Calculated properties

crystal  symmetry  system  theory  remark  result
B2 GdAl  Pm-3m  (110) surface, 5.1 Å film  r²SCAN  -  vacuum work function 3.1 eV
monoclinic Rh5Zn  C2/m, no. 12  -  r²SCAN  -  4d-projected local density of states at the Fermi level per eV per rhodium atom 1.36; 3d-projected local density of states at the Fermi level per eV per zinc atom 0.030
tetragonal Al4Au3Ca2Pd  P-4m2, no. 115  -  r²SCAN  -  Im ε_inter at ħω = 0.5 eV 73; Im ε_inter at ħω = 0.75 eV 82; Im ε_inter at ħω = 1 eV 47; Im ε_inter at ħω = 1.25 eV 25; Im ε_inter at ħω = 1.5 eV 19; Im ε_inter at ħω = 2 eV 10
orthorhombic Al2Ga9Y3  Immm, no. 71  -  r²SCAN  -  elastic stiffness constant C44 44.6 GPa; elastic stiffness constant C55 51.3 GPa; elastic stiffness constant C66 49.6 GPa
amorphous Y2O3  -  La on Y's site, mean over sites  HSE  this method failed its lab check; a learned potential made the glass; the carrier often lies away from the defect  ε(0/+1) − Ev 0.82 eV; Ec − ε(0/+1) 4.38 eV; ε(−1/0) − Ev 4.74 eV; Ec − ε(−1/0) 0.46 eV
cubic C4Mg2Na6O16S  Fd-3, no. 203  300 K  r²SCAN  -  median free path of the heat carriers 17 nm; median group velocity of heat-carrying phonons 3.2 km s⁻¹; median phonon scattering time for heat-carrying modes 3.5 ps
orthorhombic Ba2Te5UZn  Cmc2_1, no. 36  -  r2SCAN+rVV10  -  volume 35 Å³/atom
rhombohedral BLi3O  R-3m, no. 166  spin-orbit: if heavy  r2SCAN with the coupling to phonons  -  linear specific heat coefficient γel (r2SCAN, incl. any SOC correction) 0.67 mJ/(mol K²)
monoclinic Al28C20Si  C2/m, no. 12  -  r²SCAN  -  formation energy -0.2 eV/atom
orthorhombic AgCu4Mg3Zn  Fmm2, no. 42  -  optB86b-vdW  doubtful: it includes the strain energy of another functional's geometry  formation energy -0.1 eV/atom
cubic AsLiZn  F-43m, no. 216  temperature: 300  Boltzmann equation in PET-MAD, on a structure that the potential relaxed and DFT didn't  -  fractional contribution of the wave-like channel to κph at T = 300 K from the BTE using a machine-learning potential (MLP) 1.01 %; fractional four-phonon scattering rate Γ4/Γ_tot of heat-carrying phonons at 300 K from the Boltzmann transport equation (BTE) using an ML interatomic potential 8.9 %; phonon mean-free-path at a normalised accumulated thermal conductivity of 0.5 at 300 K (Peierls–Boltzmann equation, ML interatomic potential) 31.0 nm; MLIP lattice thermal conductivity in the a direction at 300 K from the phonon BTE 6.55 W/m-K; bb component of the lattice thermal conductivity tensor at 300 K (BTE with MLIP force constants) 6.55 W/m-K; lattice contribution to the c-axis thermal conductivity at 300 K from Boltzmann transport theory with a machine learning potential (MLP) 6.55 W/m-K
monoclinic BaO4Te  P2_1/c, no. 14  -  r²SCAN  -  2p-projected electron count per O site in the occupied bands 5.1; DOS-weighted average of E − E_VBM over occupied O 2p states -2.11 eV
rhombohedral Sc2SnTe4  R-3m, no. 166  -  HSE  -  calculated direct band gap 1.267 eV
monoclinic S2SeZn3  Cc, no. 9  Se_{S} defect, 4a position (0.39, 0.25, 0.63), optimal growth conditions for forming this defect  r2SCAN with HSE06 band edges  -  formation energy with the Fermi level at midgap -0.01 eV
tetragonal Ba2Nb5O9  P4/mmm, no. 123  -  r²SCAN  -  elastic stiffness constant C11 417 GPa; elastic stiffness constant C12 96.6 GPa; elastic stiffness constant C13 103 GPa; elastic stiffness constant C33 317 GPa; elastic stiffness constant C44 97.5 GPa; elastic stiffness constant C66 110 GPa
beta-Cu3Ti  -  -  r²SCAN  -  volume 13 Å³/atom
orthorhombic CsHO5Si2  Pnma, no. 62  p-type transport  r2SCAN + SOC  The holes are so heavy that they may hop rather than move in bands, which the calculation assumes  thermopower S with 1e+18 carriers/cm³ at 600 K 805 μV K⁻¹; thermopower S with 1e+19 carriers/cm³ at 600 K 606 μV K⁻¹; thermopower S with 1e+20 carriers/cm³ at 600 K 408 μV K⁻¹; thermopower S with 1e+21 carriers/cm³ at 600 K 211 μV K⁻¹
C28H16S2  P21/c  at 3 GPa  r2SCAN+D3(BJ)  -  lowest Γ-point phonon frequency excluding acoustic modes (imaginary reported as negative) 29.16 cm⁻¹
cubic Cu3F12LaLi4  Im-3, no. 204  -  r2SCAN+U  -  real permittivity ε′ at 633 nm 2.7; imaginary part of the dielectric constant at a wavelength of 633 nm 0.00
rhombohedral HfO3Zn  R-3c, no. 167  -  MACE-MPA-0 (machine-learned potential)  -  formation energy -2.8 eV/atom
Bi2Ge3Te6  R3m  electrons  r2SCAN + SOC  The undoped crystal's own electrons and holes change the coefficient by 10 μV/K or more up to 10²⁰ per cm³ at 300 K, up to 10²⁰ at 600 K and up to 10²¹ at 900 K, and the second set's often at heavier doping and lower temperature too. Those values hang on the overlap, and on giving electrons and holes the same relaxation time. r2SCAN can close a real gap. HSE06 gives these bands no gap  peak τ-scaled power factor σS²/τ at 300 K 16 ×10¹⁰ W/(m K² s)
P4/mmm TiAl(101) on C2/c Bi2Se3O10(110)  -  -  r2SCAN+rVV10  this method failed a lab check: work of separation  work of separation per unit area 4.12 J m⁻²
orthorhombic Er5In4Ni2  Pbam, no. 55  -  r²SCAN  -  incompressibility 76 GPa
rhombohedral O12TeY6  R-3, no. 148  -  GW (G₀W₀@r2SCAN)  -  calculated direct band gap 5.64 eV; QP weight at the VBM 0.78; quasiparticle renormalization factor Z at the CBM 0.82; calculated band gap including spin-orbit coupling 5.50 eV; calculated smallest same-k valence-to-conduction gap with SOC 5.64 eV